First-principles data

Ba2ZrS4 (I4/mmm)
functional: an independent-particle absorption spectrum (r2SCAN+rVV10, shifted to HSE06's gap)
birefringence at 589 nm: 0.024
refractive index at 589 nm: 2.79
calculated height of the onset of absorption above the band gap: 0.31 eV

Pt$_{2}$CoFe (No. 65)
functional: PBEsol
density of states within about 0.4 eV of the Fermi level: 0.988 states/eV per atom
spin polarisation near the Fermi level: -47.11 %
largest spin moment on one atom: 2.960 μB